{"formula": "Ba₄Ca₅", "sg": "I4/mmm", "xc": "r²SCAN", "crystallographic density D_x [g/cm3]": 2.64}
{"formula": "Hg₃MoO₄", "sg": "C2/c", "xc": "r2SCAN+rVV10", "crystallographic density D_x [g/cm3]": 8.57, "energy relative to competing phases [meV/atom]": 54, "cohesive energy E_c [eV atom⁻¹]": 3.62}
{"formula": "Hf₄Pb₂C₃", "sg": "P6̄m2", "xc": "r²SCAN", "crystallographic density D_x [g/cm3]": 12.64, "energy relative to competing phases [meV/atom]": 22, "cohesive energy E_c [eV atom⁻¹]": 6.80, "DOS at E_F [per eV per atom]": 0.24}
{"formula": "ZnScO₂", "sg": "P3m1", "xc": "r²SCAN", "crystallographic density D_x [g/cm3]": 4.72, "energy relative to competing phases [meV/atom]": 110, "cohesive energy E_c [eV atom⁻¹]": 5.51, "DOS at E_F [per eV per atom]": 0.05}